First-principles data

According to r2SCAN+rVV10, Nb2PdSe6 (C2/m) has an ε′(633 nm) of 12 and an ε2 at 633 nm of 10.
At the DFT (r2SCAN) level, TaN (I41md) (+2.4% biaxial strain in the (001) plane, other dimensions held) shows a mean nearest-neighbor separation of 2.264 Å, a shortest bond length from Ta to its first coordination sphere of 2.264 Å and a maximum first-shell Ta–neighbour separation r_max of 2.281 Å.
At the PET-OMat-S (machine-learned potential) level, MnNi5Ga4 (P4/mmm) shows a lowest zone-centre optic mode frequency (negative when imaginary) of 66.92 cm⁻¹.
According to DFT (LDA), Pt5GaP (P4/mmm) has an electronic density of states near the Fermi level (within about 0.2 eV) of 0.164 states/eV per atom.
According to r2SCAN+rVV10, HfCo2Cu (P4/mmm) has a volume of 12.7 Å^3/atom.
According to DFT (r2SCAN), KAlF4 (P4/mmm) has an electric field gradient Vzz at K of 0.71 ×10²¹ V/m², an EFG asymmetry parameter η at the K site of 0.00, a magnitude of CQ(K) of 1.04 MHz, a maximum potassium nuclear quadrupole resonance (NQR) frequency of 0.521 MHz, an electric field gradient Vzz at Al of -2.34 ×10²¹ V/m² and an EFG asymmetry parameter η at the Al site of 0.00.
According to PBE0, face-centered cubic palladium has a spin moment at the Pd site of 0.51 Bohr magnetons.
According to DFT (r2SCAN), MgHg4S4Se (R3m) has a lowest zone-centre optic mode frequency (negative when imaginary) of 18.39 cm⁻¹.
At the r2SCAN with spin–orbit coupling level, BaPdS2 (Cmcm) (remark: The undoped crystal's own electrons and holes change the coefficient by 10 μV/K or more up to 10¹⁸ per cm³ at 300 K, up to 10¹⁹ at 600 K and up to 10²⁰ at 900 K, and the second set's often at heavier doping and lower temperature too. Those values, of which some even have their sign reversed, hang on the gap, and on giving electrons and holes the same relaxation time. r2SCAN usually makes a gap too narrow. HSE06 gives these bands a gap of 1.19 eV) shows a relaxation-time-normalized electrical conductivity of the undoped crystal at 300 K of 0.0064 ×10¹⁸ per Ω m s, a relaxation-time-normalized electrical conductivity of the undoped crystal at 600 K of 0.37 ×10¹⁸ per Ω m s and a relaxation-time-normalized electrical conductivity of the undoped crystal at 900 K of 1.9 ×10¹⁸ per Ω m s.
According to DFT (r2SCAN), a self-trapped hole polaron in BaLa2Sc2O7 (P42/mnm) has a self-trapping energy of 0.51 eV, an energy level above the valence band maximum of 1.57 eV, a structural distortion energy ΔE_dist of 1.06 eV and a hopping barrier of 0.25 eV.
At the r2SCAN+U level, CsK2Cu2F7 (I4/mmm) shows an electric field gradient Vzz at Cs of 0.061 ×10²¹ V/m², an EFG asymmetry parameter η at the Cs site of 0.00, a magnitude of CQ(Cs) of 0.0050 MHz, a maximum cesium nuclear quadrupole resonance (NQR) frequency of 0.0011 MHz, an electric field gradient Vzz at K of -0.93 ×10²¹ V/m² and an EFG asymmetry parameter η at the K site of 0.00.
According to r2SCAN+rVV10 with HSE06 band edges, a film of SrZn2P2(0001) on TlBiS2(0001) has a valence band lineup (SrZn2P2 measured from TlBiS2) of -0.0816 eV and a conduction band lineup (SrZn2P2 measured from TlBiS2) of 0.967 eV.
According to DFT (r2SCAN), Hf2TaMn3 (P4/mmm) has a crystallographic density Dx of 12.52 g/cm³, a signed distance to the hull of all other phases (positive above) of 116 meV atom⁻¹, a cohesive energy per atom of 5.09 eV per atom and a DOS at the Fermi level of 0.66 per eV per atom.
According to vdW-DF, a neutral Pb vacancy (site 1 of 3) in Pb3TiSn2O9 (P3m1) (30-atom cell, from the pure elements) (remark: doubtful: it includes the strain energy of another functional's geometry) has an energy of formation of 4.76 eV.
According to DFT (r2SCAN), MgNbN2 (I41/amd) has a C11 of 556 GPa, a C12 of 144 GPa, a C13 of 108 GPa, a C33 of 435 GPa, a C44 of 160 GPa and a C66 of 202 GPa.
According to r2SCAN with spin–orbit coupling, holes in ThAgPO (P4/nmm) (remark: The undoped crystal's own electrons and holes change the coefficient by 10 μV/K or more up to 10¹⁸ per cm³ at 300 K, up to 10¹⁹ at 600 K and up to 10¹⁹ at 900 K, and the second set's often at heavier doping and lower temperature too. Those values hang on the gap, and on giving electrons and holes the same relaxation time. r2SCAN usually makes a gap too narrow. HSE06 gives these bands a gap of 0.30 eV) has a peak τ-scaled power factor σS²/τ at 300 K of 3.8 ×10¹⁰ W/(m K² s), a peak τ-scaled power factor σS²/τ at 600 K of 12 ×10¹⁰ W/(m K² s) and a peak τ-scaled power factor σS²/τ at 900 K of 23 ×10¹⁰ W/(m K² s).
According to r2SCAN+U, CsNiPO4·6H2O (F-43m) has an avg. Bader charge (Cs) of 0.92 e, an avg. Bader charge (Ni) of 1.46 e, an avg. Bader charge (H) of 0.65 e, an avg. Bader charge (P) of 3.86 e and an avg. Bader charge (O) of -1.40 e.
According to DFT (r2SCAN), the C-Ga pair (C_O–Ga_i) in monoclinic gallium oxide (remark: C_O–Ga_i(+7) may not be converged) has an Eb (C_O^4+ + Ga_i^3+ -> (C_O-Ga_i)^7+, positive = bound) of -2.39 eV.
At the DFT (r2SCAN) level, half-Heusler ZrNiSb shows a Zr 4d partial density of states at the Fermi level per eV per Zr atom of 0.92, a Ni 3d partial density of states at the Fermi level per eV per Ni atom of 0.44, a Sb 5s partial density of states at the Fermi level per eV per Sb atom of 0.013 and a Sb 5p partial density of states at the Fermi level per eV per Sb atom of 0.18.
According to r2SCAN+rVV10, Fr2PbI2Cl2 (I4/mmm) has a mean atoms-in-molecules (AIM) basin volume for Fr of 45.4 Å^3, a mean atoms-in-molecules (AIM) basin volume for Pb of 23.9 Å^3, a mean atoms-in-molecules (AIM) basin volume for I of 59.4 Å^3 and a mean atoms-in-molecules (AIM) basin volume for Cl of 32.9 Å^3.
According to DFT (r2SCAN), WNi14Al (P4/mmm) has a net spin moment of 0.37 μB/atom.
At the r2SCAN+rVV10 level, Nb2MoTe6 (C2/m) shows a bulk elastic modulus of 38 GPa.
According to r2SCAN with spin–orbit coupling, free carriers (electrons) in silver hexafluorotitanate (Ag2TiF6) (P42/mnm) (remark: The electrons are so heavy that they may hop rather than move in bands, which the calculation assumes) has a peak τ-scaled power factor σS²/τ at 300 K of 5.0 ×10¹⁰ W/(m K² s), a peak τ-scaled power factor σS²/τ at 600 K of 5.4 ×10¹⁰ W/(m K² s) and a peak τ-scaled power factor σS²/τ at 900 K of 4.5 ×10¹⁰ W/(m K² s).
At the DFT (r2SCAN) level, Ag3(SeO4)F (P-43m) shows a highest linear electro-optical (Pockels) coefficient of 0.66 pm/V, a max. electro-optic FOM (n³r) of 5.26 pm/V, a max. EO figure of merit n³r/εr (εr parallel to the field) of 0.57 pm/V and a n of 1.998.
At the DFT (r2SCAN) level, Ta2Nb4Si3C3 (C2/c) shows a Ta 5d orbital occupancy per atom of 4.0, a tantalum 5d band centre (filled states only, Fermi level at zero) of -3.71 eV, a Nb 4d orbital occupancy per atom of 4.2, a niobium 4d band centre (filled states only, Fermi level at zero) of -3.50 eV, a Si 3p orbital occupancy per atom of 2.8 and a silicon 3p band centre (filled states only, Fermi level at zero) of -3.42 eV.
According to DFT (r2SCAN), the F-H pair (F_O–H_i) in B4 zinc oxide (remark: F_O–H_i(+2) is lower with its parts further apart) has an Eb (F_O^+ + H_i^+ -> (F_O-H_i)^2+, positive = bound) of -0.49 eV.
At the DFT (PBEsol) level, Ga4N3P (P-43m) shows a volume of 13.3 Å^3/atom.
According to hybrid DFT (HSE06), TbPoF (P213) (remark: 4f levels left out) has a calculated direct band gap of 2.92 eV.
At the DFT (r2SCAN) level, a self-trapped hole polaron in α-quartz silica shows a self-trapping energy of 0.68 eV, an energy level above the valence band maximum of 2.05 eV, a structural distortion energy ΔE_dist of 1.37 eV and a hopping barrier of 0.08 eV.
At the M06-SX level, LuFBr2 (Immm) shows a calculated Eg of 5.35 eV.
At the hybrid DFT (HSE06) level, K2As3 (Fmmm) shows a calculated direct band gap of 0.84 eV and a bandgap calculated with spin–orbit coupling (SOC) of 0.82 eV.
At the DFT (r2SCAN) level, gadolinium pyrogermanate (Gd2Ge2O7) (P1) shows a switching energy barrier ΔE (upper limit) of 52.4 meV atom⁻¹, a polar well depth ΔE per atom (upper bound) of 5.5 meV atom⁻¹, an upper limit of the intrinsic coercive field of 294 MV/cm and an energy of the nonpolar reference structure relative to the polar phase of 5.5 meV atom⁻¹.